DFT results

r²SCAN+rVV10 with HSE06 band edges gives the point defect O_Sb in CuAu-ordered GaSb0.5As0.5 (remark: further charges may be stable) an E(+/-) - E_VBM of 0.05 eV and an E_CBM - E(+/-) of 0.61 eV.

r²SCAN with HSE06 band edges predicts that the point defect N_O in trigonal Sr2Zn2O2SeS in P3m1, No. 156 (Wyckoff position 1c at (2/3, 1/3, 0.43)) has an E(+/0) - E_VBM of 0.27 eV, an E_CBM - E(+/0) of 2.83 eV, an E(0/-) - E_VBM of 1.69 eV and an E_CBM - E(0/-) of 1.41 eV.

r²SCAN+rVV10 predicts that P-43m Cu3NbS4(100) on Fm-3m Ba2MgWO6(100) has a shortest nearest-neighbor distance across the interface of 1.79 angstrom.

r²SCAN+U gives monoclinic MnNbVO6 in P2_1/m, No. 11 a convex hull distance ΔE_hull of 38 meV/atom and a density ρ of 4.53 g cm⁻³.

r2SCAN predicts that orthorhombic iron tetraboride has a shear modulus μ of 207 GPa and a Young's modulus (Y) of 499 GPa.

HISS predicts that the (100) surface of Ca6GaAl in I4/mmm (5.2 Å film) (remark: doubtful: it includes the strain energy of another functional's geometry) has a γ_surf of 0.5 J/m^2.

r²SCAN+rVV10 gives hexagonal RbZnSb in P-6m2, No. 187 a convex hull distance ΔE_hull of 5 meV/atom, a cohesive energy of the solid of 2.26 eV per atom, a density ρ of 4.58 g cm⁻³ and a formation energy per atom including spin-orbit coupling of -0.486 eV per atom.

HSE06 predicts that monoclinic SrLaNiRuO6 in Pc, No. 7 has a calculated VBM–CBM gap of 2.6 eV.

r²SCAN+rVV10 gives body-centered cubic Ta(100) with a monoclinic ZrO2(11-1) overlayer (remark: this method missed its lab check) an out-of-plane static dielectric constant of the film of 19.4.

r2SCAN gives hexagonal Zr6VSb2 in P-62m, No. 189 a density ρ of 7.06 g cm⁻³.

r²SCAN+rVV10 gives tetragonal Cu2MgSnTe4 in I-4, No. 82 a calculated SOC-corrected minimum direct gap of 0.11 eV.

r2SCAN predicts that the (10-11) face of hexagonal SrNi3Ge2 in P6_3/mmc, No. 194 (terminated by a half layer of Ni over Ge) has a displacement of surface nickel atoms away from the middle of the slab of -0.40 angstrom.

HSE06 gives migration of the O interstitial in 4H-silicon carbide (charge state -2) a ΔEm for migration in the (0 0 1) plane of 3.10 eV.

PBEsol+D3 gives As4SiS8 in F-43m (at 2 GPa) a calculated VBM–CBM gap of 0.9 eV.

r2SCAN predicts that tetragonal Ag3Ga2AlSe6 in I-4, No. 82 has a mean CLTE (100 K) of 2.7 ppm/°C, a mean CLTE (200 K) of 5.4 ppm/°C, a mean CLTE (300 K) of 6.2 ppm/°C, a mean CLTE (400 K) of 6.5 ppm/°C, a mean CLTE (500 K) of 6.6 ppm/°C and a mean CLTE (700 K) of 6.8 ppm/°C.

TPSSh gives the neutral point defect V_As (next to 2 Al and 2 In) in orthorhombic ordered In0.25Ga0.5Al0.25As in Pmm2, No. 25 (32-atom simulation cell) (remark: doubtful) a total spin magnetic moment of the cell of 0.500 μ_B and a highest spin magnetic moment among all atomic sites of 0.054 μ_B.